Formula & Space group & Case & Method & Remark & E$_{f}$ [eV per atom] \\
\hline
Ba$_{2}$S$_{3}$ & Cm, monoclinic & - & r²SCAN+rVV10 & - & -1.91 \\
Ru$_{2}$TiSi & Fm-3m, cubic & - & r²SCAN+rVV10 & - & -0.98 \\
CrPSiO & Pmc21 & - & DFT-PBEsol & not the ground state & -0.69 \\
hexagonal ZrRuP & - & - & DFT-r2SCAN & - & -1.20 \\
CuGaSiSe4 & I-4 & - & DFT-HSE06 & - & -0.58 \\
Ba$_{4}$Cu$_{2}$Au & P-1, triclinic & P-1-ordered & optB88-vdW & doubtful: it includes the strain energy of another functional's geometry & -0.11 \\
Rb$_{2}$CdCl$_{2}$F$_{2}$ & I4/mmm, tetragonal & - & r²SCAN+rVV10 & - & -2.42 \\
RbBaFe$_{2}$Cl$_{8}$ & C2/m, monoclinic & - & r²SCAN+U+rVV10 & - & -1.69 \\
K$_{4}$EuSi$_{3}$O$_{9}$ & Ama2, orthorhombic & - & DFT-r2SCAN & - & -2.75 \\
Li$_{2}$IrBr$_{6}$ & R-3, rhombohedral & - & r²SCAN+D3(BJ) & - & -1.14 \\
RhPtCuZn & F-43m, cubic & - & DFT-r2SCAN & - & -0.29 \\
Al2S2Se & Imm2 & - & PET-OMAD-S+D3(BJ) (machine-learned potential) & - & -0.99 \\
Ir$_{2}$B$_{3}$ & P6$_{3}$/mmc, hexagonal & - & DFT-r2SCAN & - & -0.15 \\
ScNiRuSn & F-43m, cubic & - & DFT-r2SCAN & - & -0.49 \\
AlBAsSb & R3m & - & OFR2 & - & 0.27 \\
Sc$_{4}$SiSeS$_{2}$ & P2/m, monoclinic & - & DFT-r2SCAN & - & -1.76 \\
TaTiSe$_{4}$ & P-3m1, trigonal & - & HSE06+D3(BJ) & doubtful: it includes the strain energy of another functional's geometry & -1.07 \\
V2MoO5 & C2/c & - & DFT-HSE06 & - & -2.40 \\
Cs2MnU2Te6 & C2/m & - & r²SCAN+rVV10 & - & -1.03 \\
CdPbSe$_{2}$ & C2/m, monoclinic & - & PET-OMAD-S (machine-learned potential) & - & -0.49 \\
Si$_{3}$GeS$_{4}$ & Cm, monoclinic & - & HSE06+D3(BJ) & - & -0.51 \\
Y$_{2}$Pt$_{4}$InGa & P-3m1, trigonal & - & DFT (LDA) & doubtful: it includes the strain energy of another functional's geometry & -0.99 \\
InAl$_{2}$B$_{5}$N$_{8}$ & P3m1, trigonal & - & rVV10 & - & -0.28 \\
Rb2KAg3C6 & C2/m & - & TM & - & 0.44 \\
TaNb$_{2}$N$_{4}$ & P4/mmm, tetragonal & - & DFT-PBEsol & - & -1.10 \\
KMnN2 & Cmce & - & DFT-r2SCAN & - & -0.37 \\
Nd$_{3}$CuSiS$_{7}$ & P6$_{3}$, hexagonal & - & DFT-r2SCAN & - & -1.81 \\
TaAl2 & Pnma & - & DFT-HSE06 & doubtful: it includes the strain energy of another functional's geometry & -0.35 \\
Cu$_{2}$TaNiS$_{4}$ & P-42m, tetragonal & - & r²SCAN+rVV10 & - & -0.65 \\
Fe$_{2}$RhIr$_{3}$ & Cmcm, orthorhombic & - & DFT-r2SCAN & - & -0.12 \\
Na$_{4}$BeH$_{6}$ & Cc, monoclinic & - & DFT-r2SCAN & - & -0.26 \\
KNaTiO$_{3}$ & C2/c, monoclinic & - & DFT-HSE06 & - & -2.54 \\